Na2VSiO4(CO3) (P21/m) by r2SCAN+U → conduction-band effective mass along b 3.9 m_0, electron effective mass along a 7.4 m_0
Pb6CdTe7 (I4/mmm) by PET-OMat-S (machine-learned potential) → atomic volume 35 A^3/atom
LaNpO2Te (Cmcm) by DFT-r2SCAN → magnetization 0.43 T
(10-11) Cu6Zn surface (R-3), 4.2-Å-thick slab by vdW-DF3-opt2 → work function 4.6 eV
CH3N5OZn (Pbcm), (100) surface, ending in H over O, from the bulk band edges by r2SCAN+rVV10 → surface ionization potential (IP) 5.1 eV
BiNbO4 (P2/c) by HSE12s+SOC (remark: doubtful) → conduction-band effective mass 1.41 m_0
HfGa12 (Fm-3m) by rSCAN → DOS near EF (about ±0.4 eV) 0.377 states/eV per atom
ordered Mg0.5Zn0.5F2 (Pnc2) by DFT-r2SCAN (remark: signs depend on the cell's orientation) → linear EO (Pockels) coefficient r23 -0.42 pm/V, linear EO (Pockels) coefficient r51 0.38 pm/V, linear EO (Pockels) coefficient r42 -0.16 pm/V, linear EO (Pockels) coefficient r13 0.10 pm/V, linear EO (Pockels) coefficient r33 0.07 pm/V
Br3Cl (P-1) by r2SCAN+rVV10 → conduction-band effective mass 1.50 m_0
KTaP2O6(P2O7) (P212121), Cl on O's site, site 4a at 0.1 0.4 0.92 by DFT-HSE06 (remark: further charges may be stable) → (+/0) defect level above the top of the valence band 4.62 eV, (+/0) defect level below the bottom of the conduction band 0.81 eV, (0/-) defect level above the top of the valence band 5.01 eV, (0/-) defect level below the bottom of the conduction band 0.42 eV
LiCdZn2F8 (C2/m) by DFT-r2SCAN → electric field gradient Vzz at Li 0.06 ×10²¹ V/m², Li quadrupolar asymmetry parameter ηQ 0.38, abs(CQ) for Li 0.061 MHz, highest-frequency Li NQR line 0.031 MHz, electric field gradient Vzz at Cd -2.92 ×10²¹ V/m², Cd quadrupolar asymmetry parameter ηQ 0.79
V3O2F5 (Immm), for T = 600 K by r2SCAN+U → intragranular κ_lat along the a axis (grain size 100 nm) 4.3 W m-1 K-1, intragrain lattice thermal conductivity along b for a grain size of 100 nm 3.7 W m-1 K-1, intragranular κ_lat along the c axis (grain size 100 nm) 1.6 W m-1 K-1
(100) MgLa2Y surface (I-4m2), 4.9-Å-thick slab by DFT-r2SCAN → γ_surf 0.8 J m⁻²
Fe5Ge2 (C2/m) by DFT-r2SCAN → B0 144 GPa
AgCuAlInSe4 (I-4) by DFT-HSE06 → conduction-band effective mass 0.13 m_0
SmOBr (P4/nmm), holes by DFT-HSE06 → thermopower S with 1e+18 carriers/cm³ at room temperature 668 μV/K, thermopower S with 1e+19 carriers/cm³ at room temperature 471 μV/K, thermopower S with 1e+20 carriers/cm³ at room temperature 280 μV/K, thermopower S with 1e+21 carriers/cm³ at room temperature 111 μV/K